Formula, Symmetry, System, Theory, Remark, Result
tetragonal CoCs₃F₅, I4/mcm, -, r²SCAN+U, -, conduction-band effective mass parallel to the ab plane 40 mₑ; electron m* (∥ c) 6.0 mₑ
ZrP2, I4/mcm, "(110) surface, sites: 2", "RPA, on RPBE's structures", -, ΔE_ads of CO at the RPA level -0.57 eV
cubic Ga₅CuO₈, F4̄3m, -, DFT (r2SCAN), -, average on-site harmonic force constant for copper 78 N/m; average on-site harmonic force constant for gallium 273 N/m; average on-site harmonic force constant for oxygen 221 N/m
hexagonal Ni₇Re, P6̄m2, -, DFT (PBEsol), -, "near-Fermi-level density of states (DOS, window half-width ≈ 0.2 eV) 1.435 states/eV per atom"
amorphous Al0.5La0.5O1.09N0.27 on 4H-SiC, -, -, r²SCAN with hybrid band edges, a learned potential made the glass, hole barrier height 0.540 eV
La3AgSn3, Cmcm, (021) surface, DFT (r2SCAN), -, E_surf 0.79 J m-2
orthorhombic CoY₄Te, Pnma, -, DFT (r2SCAN), -, C11 93.2 GPa; C12 44.3 GPa; C13 29.9 GPa; C22 90.6 GPa; C23 40.9 GPa; C33 81.3 GPa
monoclinic CoHo₂Ge₂, C2/m, -, DFT (r2SCAN), "metallic, and in good metals electrons carry most of the heat", bulk modulus divided by modulus of rigidity 1.58; longitudinal acoustic velocity 4.46 km/s; shear wave velocity 2.61 km/s; average sound speed v_avg 2.89 km/s; characteristic Debye temperature Θ 321 K; minimum lattice thermal conductivity 0.75 W/mK